DFT results

Task: estimate the r2SCAN+rVV10 result for Ce$_3$IBr$_7$ in P3m1, no. 156.
Answer: magnetization M 0.36 μB per atom